Q: What does r2SCAN give for tetragonal ZrVGa [P4/nmm, No. 129]?
A: The lowest optical phonon at the zone centre (negative if imaginary) is 112.8 cm⁻¹.